Crystal	Symmetry	Method	Result
PdZnAl	I4mm	r²SCAN	average Pd Bader charge -1.47 e; average Zn Bader charge -0.10 e; average Al Bader charge 1.57 e
Pb2SeI2	R-3m	r2SCAN+rVV10	average Pb Bader charge 0.97 e; average Se Bader charge -0.98 e; average I Bader charge -0.48 e
SrY2Sn9	P4/mmm	r²SCAN	average Sr Bader charge 1.29 e; average Y Bader charge 1.57 e; average Sn Bader charge -0.49 e
Hf3RuAl3Si2	P-62m	r²SCAN	average Hf Bader charge 1.43 e; average Ru Bader charge -3.92 e; average Al Bader charge 1.58 e; average Si Bader charge -2.56 e
CeNiGa6	P4/mmm	r²SCAN	average Ce Bader charge 1.41 e; average Ni Bader charge -0.58 e; average Ga Bader charge -0.14 e
Mg2Te2O7	Cm	r²SCAN	average Mg Bader charge 1.77 e; average Te Bader charge 2.89 e; average O Bader charge -1.33 e
PtTeCl	P4_2/mmc	r2SCAN+rVV10	average Pt Bader charge -0.07 e; average Te Bader charge 0.52 e; average Cl Bader charge -0.45 e
YSc2Mg	Immm	r²SCAN	average Y Bader charge 0.90 e; average Mg Bader charge -1.20 e
SrFeAl9	P6_3/mmc	r²SCAN	average Sr Bader charge 1.33 e; average Fe Bader charge -5.18 e; average Al Bader charge 0.43 e
Tl3Sc2CrSe6	C2/m	r2SCAN+rVV10	average Tl Bader charge 0.57 e; average Sc Bader charge 1.80 e; average Cr Bader charge 1.29 e; average Se Bader charge -1.10 e
La4As3Te	Pmmm	r2SCAN+rVV10	average La Bader charge 1.63 e; average As Bader charge -1.73 e; average Te Bader charge -1.33 e
Hf2Cr3Fe	C2/m	r²SCAN	average Hf Bader charge 1.20 e; average Cr Bader charge -0.44 e; average Fe Bader charge -1.08 e
KSr2PuO6	P2_1/c	r2SCAN+U	average K Bader charge 0.84 e; average Sr Bader charge 1.64 e; average Pu Bader charge 2.72 e; average O Bader charge -1.14 e
skutterudite NdOs4Sb12	-	r²SCAN	average Nd Bader charge 1.63 e; average Os Bader charge -0.71 e; average Sb Bader charge 0.10 e
Li8Pr7Ge10	Cmmm	r²SCAN	average Li Bader charge 0.84 e; average Pr Bader charge 1.41 e; average Ge Bader charge -1.66 e
TiTaVO6	P42nm	r2SCAN+U	average Ti Bader charge 2.43 e; average Ta Bader charge 3.05 e; average V Bader charge 2.01 e; average O Bader charge -1.25 e
C15H14BrNO	P1	r2SCAN+rVV10	average C Bader charge 0.12 e; average H Bader charge 0.06 e; average O Bader charge -1.16 e; average N Bader charge -1.31 e; average Br Bader charge -0.09 e
Ca3Pt2Bi3	Cmcm	r2SCAN+rVV10	average Ca Bader charge 1.40 e; average Pt Bader charge -1.36 e; average Bi Bader charge -0.49 e
LaPO4	I41/amd	r²SCAN	average La Bader charge 2.30 e; average P Bader charge 3.87 e; average O Bader charge -1.54 e
Ba2Sr3CaTe6	C2/m	r2SCAN+rVV10	average Ba Bader charge 1.39 e; average Sr Bader charge 1.49 e; average Ca Bader charge 1.51 e; average Te Bader charge -1.46 e
C16H20O2P2	P21/c	r2SCAN+rVV10	average C Bader charge -0.04 e; average H Bader charge 0.02 e; average P Bader charge 1.27 e; average O Bader charge -1.17 e
Cs3LaSb2Te6	C2/m	r2SCAN+rVV10	average Cs Bader charge 0.75 e; average La Bader charge 1.74 e; average Sb Bader charge 0.75 e; average Te Bader charge -0.91 e
Ag8VS6	Pmn2_1	r²SCAN	average Ag Bader charge 0.39 e; average V Bader charge 1.56 e; average S Bader charge -0.78 e
SrPd2GeSi	P4/nmm	r²SCAN	average Sr Bader charge 1.40 e; average Pd Bader charge -0.82 e; average Ge Bader charge -0.03 e; average Si Bader charge 0.27 e
Sr2Sc2Bi2P	I4/mmm	r2SCAN+rVV10	average Sr Bader charge 1.38 e; average Sc Bader charge 1.54 e; average Bi Bader charge -1.87 e; average P Bader charge -2.08 e
La2(SO4)3	R-3c	r²SCAN	average La Bader charge 2.38 e; average S Bader charge 4.14 e; average O Bader charge -1.43 e
Rb3Cu2Br2Cl5	I4/mmm	r2SCAN+U+rVV10	average Rb Bader charge 0.86 e; average Cu Bader charge 0.93 e; average Br Bader charge -0.63 e; average Cl Bader charge -0.63 e
Tl4Pr3DyS8	R-3m	r2SCAN+rVV10	average Tl Bader charge 0.61 e; average Pr Bader charge 1.95 e; average Dy Bader charge 1.96 e; average S Bader charge -1.28 e
ScHfV2O6	P1	r2SCAN+U	average Sc Bader charge 2.09 e; average Hf Bader charge 2.66 e; average V Bader charge 1.75 e; average O Bader charge -1.38 e
MgIrF6	R-3	r²SCAN	average Mg Bader charge 1.81 e; average Ir Bader charge 2.23 e; average F Bader charge -0.67 e
TlZnRhF6	Imma	r²SCAN	average Tl Bader charge 0.91 e; average Zn Bader charge 1.54 e; average Rh Bader charge 1.68 e; average F Bader charge -0.69 e
SrBi2Sb	P4/mmm	r2SCAN+rVV10	average Sr Bader charge 1.35 e; average Bi Bader charge -0.33 e; average Sb Bader charge -0.68 e